Calculated properties

[r2SCAN+rVV10] P63mc InN(10-10) on Cmc21 Si2N2O(100): shortest interfacial contact distance = 1.70 Å
[r2SCAN+rVV10] hexagonal Ti5Si3 (10-10) on top of cubic NbFeSb (110): shortest interfacial contact distance = 2.27 Å, interface dipole = 0.788 eV
[r2SCAN+rVV10] cubic MgAu (111) on top of monoclinic LaNbO4 (22-1): shortest interfacial contact distance = 1.94 Å, interface dipole = 0.597 eV
[r2SCAN+rVV10] hexagonal Mg (10-10) on top of rhombohedral GeTe (11-20): shortest interfacial contact distance = 2.66 Å, interface dipole = -0.870 eV
[r2SCAN+rVV10] hexagonal LiPd (10-10) on top of cubic CaS (100): shortest interfacial contact distance = 2.41 Å
[r2SCAN+rVV10] cubic CoAl (110) on top of monoclinic Pb2O3 (100): shortest interfacial contact distance = 1.82 Å, interface dipole = 0.152 eV
[r2SCAN+rVV10] cubic Ta (100) on top of tetragonal NbP (001): shortest interfacial contact distance = 2.66 Å
[r2SCAN+rVV10] tetragonal TaO2 (110) on top of orthorhombic SrY2O4 (100): shortest interfacial contact distance = 1.94 Å, interface dipole = 2.35 eV
[r2SCAN+rVV10] monoclinic Ni3Sn4 (20-1) on top of hexagonal CaIn2P2 (0001): shortest interfacial contact distance = 2.50 Å, interface dipole = -0.08 eV
[r2SCAN+rVV10] cubic Fe (111) on top of orthorhombic SrZnO2 (001): shortest interfacial contact distance = 1.86 Å, interface dipole = -0.190 eV
[r2SCAN+rVV10] cubic Cr3Si (110) on top of cubic ScNiBi (110): shortest interfacial contact distance = 2.50 Å, interface dipole = 0.45 eV
[r2SCAN+rVV10] cubic LaMg2 (111) on top of trigonal InSiTe3 (0001): shortest interfacial contact distance = 2.73 Å, interface dipole = -1.47 eV
[r2SCAN+rVV10] monoclinic Hf2Te (001) on top of tetragonal AuI (001): shortest interfacial contact distance = 2.80 Å, interface dipole = -0.998 eV
[r2SCAN+rVV10] tetragonal RuO2 (100) on top of cubic Dy2O3 (110): shortest interfacial contact distance = 1.92 Å, interface dipole = 2.37 eV
[r2SCAN+rVV10] hexagonal Hf (0001) on top of tetragonal ZrO2 (101): shortest interfacial contact distance = 2.09 Å, interface dipole = 1.07 eV
[r2SCAN+rVV10] hexagonal Ti2AlC (0001) on top of triclinic In4Sn3O12 (001): shortest interfacial contact distance = 1.98 Å, interface dipole = -0.21 eV